{"formula": "SrCd2In2", "sg": "I4/mmm", "xc": "DFT (PBEsol)", "unit cell volume (10 atoms) [Å³]": 265.6}
{"formula": "Pd3MgO6", "sg": "Cmmm", "xc": "PET-OMat-S (machine-learned potential)", "conventional cell volume [Å³]": 226.0, "number of formula units Z": 2}
{"formula": "Ag", "sg": "C2/m", "xc": "SCC-DFTB (tight binding)", "cell volume (2 atoms) [Å³]": 38.52, "volume per atom [Å³]": 19.26}
{"formula": "4Hb-TaS2", "xc": "rev-vdW-DF2", "unit cell volume [Å³]": 227.8, "number of formula units Z": 4}
{"formula": "iridarsenite (IrAs2)", "xc": "r2SCAN-L", "unit-cell volume [Å³]": 216.1, "number of formula units Z": 4, "volume per atom [Å³]": 18.01}
{"formula": "KTbTe4", "sg": "P4/nbm", "xc": "DFT (r2SCAN)", "unit cell volume (12 atoms) [Å³]": 413.5, "volume per atom [Å³]": 34.46}
{"formula": "Li2MnO3", "sg": "R-3m", "xc": "r2SCAN+U", "volume of the unit cell (hexagonal axes, Z = 18) [Å³]": 1213}
{"formula": "Ag3In2(PO4)3", "sg": "R-3c", "xc": "hybrid DFT (HSE06)", "conventional cell volume (hexagonal axes) [Å³]": 1675, "number of atoms in the cell": 120, "volume per atom [Å³]": 13.96}
{"formula": "Pt3CrTe8", "sg": "C2/m", "xc": "r2SCAN+rVV10", "unit cell volume [Å³]": 612.5, "number of formula units Z": 2}
{"formula": "Ba2Na2Te2Se", "sg": "C2/m", "xc": "DFT (r2SCAN)", "unit cell volume (14 atoms) [Å³]": 530.8, "volume per atom [Å³]": 37.91}
{"formula": "Cd3ZnS4", "sg": "R3m", "xc": "DFT (PBEsol)", "conventional cell volume (hexagonal axes) [Å³]": 558.7, "number of formula units Z": 3}
{"formula": "RbBaTaSe4", "sg": "P21/m", "xc": "r2SCAN+rVV10", "unit cell volume (Z = 2) [Å³]": 471.8}
{"formula": "SrB2O3F2", "sg": "P31m", "xc": "rev-vdW-DF2", "volume of the conventional unit cell (8 atoms) [Å³]": 79.09}
{"formula": "Hf3P2S3", "sg": "P-62m", "xc": "DFT (PBE)", "unit cell volume (8 atoms) [Å³]": 156.2}
{"formula": "K2CdSiTe4", "sg": "I-42m", "xc": "PET-OMAD-S (machine-learned potential)", "cell volume V [Å³]": 509.3, "number of formula units Z": 2}
{"formula": "Sc3AgIn2", "sg": "P-3m1", "xc": "r2SCAN+rVV10", "volume of the unit cell (12 atoms) [Å³]": 256.4, "volume per atom [Å³]": 21.37}
{"formula": "LuAuAl", "sg": "P-62m", "xc": "DFT (r2SCAN)", "unit-cell volume [Å³]": 178.1, "number of atoms in the cell": 9}
{"formula": "K8LiAg7Bi8Cl40", "sg": "C2", "xc": "HSEsol", "cell volume V (128 atoms) [Å³]": 3922}
{"formula": "CsBiBr6", "sg": "R-3", "xc": "r2SCAN+rVV10", "cell volume (hexagonal axes, 24 atoms) [Å³]": 824.9}
{"formula": "TiSe2", "sg": "R-3m", "xc": "r2SCAN+rVV10", "cell volume V (hexagonal axes, 9 atoms) [Å³]": 204.4}
{"formula": "wurtzite InSb", "sg": "P63mc", "xc": "DFT (r2SCAN)", "volume of the unit cell [Å³]": 141.0, "number of formula units Z": 2}
{"formula": "TiWTa2Ge4Si4", "sg": "C222", "xc": "DFT (r2SCAN)", "unit cell volume (Z = 2) [Å³]": 360.7}
{"formula": "C40 VSi2", "xc": "PBE+D3", "unit cell volume (Z = 3) [Å³]": 110.2, "volume per atom [Å³]": 12.25}
{"formula": "GaRhTaO6", "sg": "P42nm", "xc": "DFT (r2SCAN)", "unit cell volume (Z = 2) [Å³]": 193.3}
{"formula": "VN2S6", "sg": "R3", "xc": "r2SCAN+D3(BJ)", "volume of the conventional unit cell (hexagonal axes) [Å³]": 464.7, "number of atoms in the cell": 27, "volume per atom [Å³]": 17.21}
{"formula": "V3Al", "sg": "Cmcm", "xc": "HISS+SOC", "volume of the unit cell (Z = 4) [Å³]": 214.5}
{"formula": "alpha-quartz BeF2", "sg": "P3121", "xc": "DFT (PBEsol)", "remark": "doubtful", "cell volume V (Z = 3) [Å³]": 101.2}
{"formula": "Ba2Sb2O5", "sg": "P21/c", "xc": "DFT (PBEsol)", "volume of the unit cell (18 atoms) [Å³]": 312.5}
{"formula": "Fe5SiO8", "sg": "R3m", "xc": "r2SCAN+U", "conventional cell volume (hexagonal axes, Z = 3) [Å³]": 436.0}
{"formula": "LaSF", "sg": "P-6m2", "xc": "hybrid DFT (HSE06)", "conventional cell volume [Å³]": 59.35, "number of formula units Z": 1}
{"formula": "BeHgSn2As4", "sg": "I-42m", "xc": "r2SCAN+rVV10", "unit-cell volume (16 atoms) [Å³]": 395.4}
{"formula": "LiCuHgSnS4", "sg": "I-4", "xc": "PBE0", "unit cell volume (16 atoms) [Å³]": 353.8}